r²SCAN gives beryllium gallium aluminum selenide (BeGaAlSe<sub>4</sub>) in I-4, tetragonal an E_above_hull of 0.0 meV per atom, an atomisation energy per atom of 3.79 eV/atom and a mass per unit volume of 4.45 g/cm³.
r²SCAN predicts that thallium indium aluminum fluoride (TlIn<sub>2</sub>AlF<sub>6</sub>) in P-1, triclinic has an E_above_hull of 49 meV per atom, an atomisation energy per atom of 4.24 eV/atom, a mass per unit volume of 5.65 g/cm³ and a formation energy with SOC of -2.640 eV/atom.
r2SCAN+rVV10 predicts that Np2Br3Cl3 in P-6 has an E_above_hull of 0.0 meV per atom, an atomisation energy per atom of 4.52 eV/atom and a mass per unit volume of 6.24 g/cm³.
r2SCAN+U predicts that Mn<sub>5</sub>Ti(PO<sub>4</sub>)<sub>6</sub> in P1, triclinic has an E_above_hull of 37 meV per atom and a mass per unit volume of 3.38 g/cm³.
r2SCAN+U gives Mn<sub>3</sub>Cr(PO<sub>4</sub>)<sub>4</sub> in Pm, monoclinic an E_above_hull of 23 meV per atom and a mass per unit volume of 3.67 g/cm³.
r²SCAN gives Cs3Eu(AsO4)2 in P21/m an E_above_hull of 0.0 meV per atom, an atomisation energy per atom of 4.41 eV/atom and a mass per unit volume of 5.05 g/cm³.
r²SCAN gives BiMgIO6 in P312 an E_above_hull of 0.0 meV per atom, an atomisation energy per atom of 3.74 eV/atom, a mass per unit volume of 6.49 g/cm³ and a formation energy with SOC of -1.187 eV/atom.
r²SCAN gives MgTiSiO<sub>5</sub> in Cc, monoclinic an E_above_hull of 62 meV per atom, an atomisation energy per atom of 6.26 eV/atom and a mass per unit volume of 3.37 g/cm³.
r2SCAN+rVV10 predicts that C<sub>13</sub>H<sub>19</sub>NO<sub>2</sub> in Cc, monoclinic has an E_above_hull of 130 meV per atom, an atomisation energy per atom of 4.64 eV/atom and a mass per unit volume of 1.31 g/cm³.
r2SCAN+U predicts that TlCu(SeO<sub>4</sub>)(OH) in P2<sub>1</sub>/m, monoclinic has an E_above_hull of 0.0 meV per atom, a mass per unit volume of 5.76 g/cm³ and a formation energy with SOC of -0.928 eV/atom.
r²SCAN predicts that ThP<sub>2</sub>N<sub>4</sub> in C2, monoclinic has an E_above_hull of 232 meV per atom, an atomisation energy per atom of 5.50 eV/atom, a mass per unit volume of 6.80 g/cm³ and a formation energy with SOC of -0.949 eV/atom.
r²SCAN predicts that strontium phosphide (SrP<sub>3</sub>) in C2/m, monoclinic has an E_above_hull of 0.0 meV per atom, an atomisation energy per atom of 3.77 eV/atom and a mass per unit volume of 3.34 g/cm³.